DFT results

We ran r²SCAN on CaMgRu2Ge2 (P4mm, no. 99) and found that its unit cell volume (6 atoms) is 113.7 Å³ and its volume per atom is 18.95 Å³.
We ran r2SCAN+rVV10 on B2AsP (Pca2_1, no. 29) and found that its unit cell volume is 401.9 Å³, its number of atoms in the cell is 32 and its volume per atom is 12.56 Å³.
When Cd2MgZnSe4 (P222_1, no. 17) is calculated with PBE+D3, the unit cell volume is 427.7 Å³ and the number of atoms in the cell is 16.
When MgPb3S4 (C2/m, no. 12) is calculated with LC-ωPBE, the unit cell volume is 386.4 Å³ and the number of formula units Z is 2.
We ran HSE on Mg3GaN (Pm-3m, no. 221) and found that its unit cell volume is 77.90 Å³, its number of formula units Z is 1 and its volume per atom is 15.58 Å³.
When Sb4S3Te3 (C2/m, no. 12) is calculated with LDA, the unit cell volume is 558.4 Å³, the number of atoms in the cell is 20 and the volume per atom is 27.92 Å³.
We ran revTPSS on C15 HoRh2 and found that its unit cell volume is 409.7 Å³ and its number of formula units Z is 8.
When Bi3Rh3O11 (Pn-3, no. 201) is calculated with r²SCAN, the unit cell volume (Z = 4) is 809.9 Å³ and the volume per atom is 11.91 Å³.
We ran r²SCAN on Heusler TiRu2Al (Fm-3m, no. 225) and found that its unit cell volume (16 atoms) is 222.3 Å³.
When CdHg6SeTeS5 (Cm, no. 8) is calculated with r²SCAN, the unit cell volume (Z = 2) is 773.3 Å³.
We ran r²SCAN on GaAlAsP (I2_12_12_1, no. 24) and found that its unit cell volume is 345.1 Å³ and its number of atoms in the cell is 16.
We ran optB86b-vdW on 2H-gallium monosulfide and found that its unit cell volume is 175.0 Å³ and its number of atoms in the cell is 8.
When ErAc2ScO6 (P21/c) is calculated with r²SCAN, the unit cell volume is 295.4 Å³ and the number of atoms in the cell is 20.
When Rb2Co4Zn2O7 (P4_2/mnm, no. 136) is calculated with PBE+U, the unit cell volume (30 atoms) is 417.3 Å³ and the volume per atom is 13.91 Å³.
We ran rMS-RPBEl on SnTl2GeP4 (Fmm2, no. 42) and found that its unit cell volume (32 atoms) is 820.6 Å³.
We ran LDA on Pb3SSeTe (P3m1) and found that its unit cell volume is 171.8 Å³ and its number of atoms in the cell is 6.
We ran r²SCAN on CoPdPAs (Pmm2) and found that its unit cell volume is 116.0 Å³ and its number of atoms in the cell is 8.
We ran rVV10 on Bi2Se2Te (Pm, no. 6) and found that its unit cell volume is 320.8 Å³, its number of atoms in the cell is 10 and its volume per atom is 32.08 Å³.
We ran MACE-MPA-0 (machine-learned potential) on NbAu5 (Cmmm) (remark: doubtful: it relaxed to a cell whose proportions differ from the given one's by over 8%) and found that its unit cell volume is 217.2 Å³ and its number of atoms in the cell is 12.
When TaZrN2 (P-62m) is calculated with PET-OMAD-S (machine-learned potential), the unit cell volume is 135.5 Å³ and the number of formula units Z is 3.
We ran r²SCAN on zinc-blende manganese monotelluride and found that its unit cell volume (Z = 4) is 251.3 Å³.
When LaIrP (I41md) is calculated with GGA-PBEsol, the unit cell volume (Z = 4) is 241.0 Å³.
When spinel CdAl2O4 (Fd-3m) is calculated with MACE-MPA-0+D3(BJ) (machine-learned potential), the unit cell volume is 592.1 Å³ and the number of formula units Z is 8.
We ran r²SCAN on fcc copper and found that its unit cell volume is 45.79 Å³ and its number of atoms in the cell is 4.
When rubidium tetrachloropalladate(II) (P4/mmm, no. 123) is calculated with GGA-PBE, the unit cell volume is 241.9 Å³, the number of formula units Z is 1 and the volume per atom is 34.56 Å³.
We ran r²SCAN on Pd7SnPb7 (Pm, no. 6) and found that its unit cell volume (Z = 1) is 330.0 Å³.
We ran HSE06+D3 on cadmium indium selenide (R-3m, no. 166) and found that its unit cell volume (hexagonal axes) is 567.2 Å³ and its number of atoms in the cell is 21.
When FeSi-type OsSi (P213) is calculated with HSE06+D3, the unit cell volume (Z = 4) is 102.7 Å³ and the volume per atom is 12.84 Å³.
We ran vdW-DF-C09 on C4H12AuN2O6 (C2/c, no. 15) and found that its unit cell volume (100 atoms) is 815.0 Å³.
We ran MACE-MPA-0 (machine-learned potential) on BaRu2O8 (C2/m, no. 12) and found that its unit cell volume (22 atoms) is 402.5 Å³.
We ran PET-MAD-S 1.6 (machine-learned potential) on Y6Tl2SiC (Fm-3m, no. 225) and found that its unit cell volume (40 atoms) is 1073 Å³.
When SrCa3Pt6Cu2 (R3m, no. 160) is calculated with r²SCAN, the unit cell volume (hexagonal axes) is 661.7 Å³ and the number of formula units Z is 3.